First-principles data

Mg2TeSe (P3m1), N_Se, in the growth environment that most promotes this defect; r²SCAN+rVV10 with HSE06 band edges (remark: further charges may be stable); formation energy at the VBM for charge state +1: 2.90 eV; formation energy at the VBM for charge state 0: 2.20 eV; formation energy at the VBM for charge state -1: 2.74 eV
Ba4In2Te2Se5 (Imm2); r²SCAN; bulk elastic modulus: 24 GPa
Ca5InSn4 (P4/mmm); r²SCAN; Sn 5p orbital occupancy per atom: 3.5; band center ε_5p − EF of occupied Sn states: -2.04 eV
BeZn4S5 (R3m); GGA-PBEsol; hole effective mass (harmonic mean over directions): 0.417 m_0
Sc3InN4 (I4/mmm), -2% uniaxial strain along [001]; HSE; calculated Eg^dir: 1.781 eV
FeCoAl (I4mm), using the FeCoGa cell parameters; HSE; magnetization M: 1.45 μ_B/atom
Bi2NiO6 (P4_2/mnm); r²SCAN+rVV10; E_form: -1.04 eV/atom
CrNi5 (Cmmm); HSE (remark: doubtful: the run may have ended in a false, metastable or unconverged electronic or spin state); frequency of the lowest Γ-point optical mode (negative values denote imaginary frequencies): -203.2 cm^-1
LaAuZn2 (Cmcm); r²SCAN; bulk elastic modulus: 82 GPa
CaCo6Ga6 (Immm); r²SCAN; bulk resistivity times mean free path along the axis where the product is largest: 21.8 ×10⁻¹⁶ Ω m²; spin polarisation of the current: 19 %
Tl2Sb4S (R-3m); r²SCAN+rVV10; bulk elastic modulus: 30 GPa
Sc3IrC4 (C2/m); r²SCAN; calculated bandgap: 0.00 eV
Sc6GeP2Te3 (C2/m); r²SCAN; Sc 3d partial density of states at the Fermi level per eV per Sc atom: 0.66; Ge 4s partial density of states at the Fermi level per eV per Ge atom: 0.003; Ge 4p partial density of states at the Fermi level per eV per Ge atom: 0.099; P 3p partial density of states at the Fermi level per eV per P atom: 0.042; Te 5s partial density of states at the Fermi level per eV per Te atom: 0.002; Te 5p partial density of states at the Fermi level per eV per Te atom: 0.074
K3Na6As2P (Immm), (010) in-plane biaxial strain of +3%; GGA-PBEsol; frequency of the lowest Γ-point optical mode (negative values denote imaginary frequencies): 29.79 cm^-1
SiSe2 (P-3m1), -3% axial strain in the [11-20] direction; HSE06+D3; calculated Eg^dir: 1.895 eV; strain energy per atom: 10.79 meV/atom; uniaxial normal stress (compression negative): -5.536 GPa
RuSbO4 (I41md), gap: own; Meep, on r²SCAN; mask's best-focus shift between two pitches: 11.8 nm; dense L/S contrast of the mask: 99.9 %